Simulation summary

Au3AsSe4 [P-43m, no. 215] | SevenNet-0 (machine-learned potential) | unit cell volume: 214.5 Å³ | number of formula units Z: 1
Ni9Mg2La [R-3m, no. 166] | r2SCAN | unit cell volume (hexagonal axes, Z = 3): 482.4 Å³ | volume per atom: 13.40 Å³
Cs2AgRhF6 [Fm-3m] | PET-MAD-S 1.6+D3(BJ) (machine-learned potential) | unit cell volume (40 atoms): 685.9 Å³
NiYP2 [I-4m2, no. 119] | r2SCAN | unit cell volume (8 atoms): 132.5 Å³